Within Boltzmann equation in r²SCAN, ilmenite-type MgSnO3 is found to have a ratio of the best direction's lattice thermal conductivity to the worst's at 300 K by the Boltzmann equation in r2SCAN of 1.07, a lattice thermal conductivity in its worst direction at 300 K by the Boltzmann equation in r2SCAN of 13.05 W/(m K), a mean width of the phonons, as a share of their frequency, in r2SCAN at 300 K of 1.2 % and a mean lattice thermal conductivity at 300 K by the Boltzmann equation in r2SCAN of 13.68 W/(m K). Experiment gives MgSnO3 (phase not stated) a thermal conductivity of 0.0808 W/(cm K) (321.7 K, bulk density 5.18 g/cm3, water absorption 0.26%).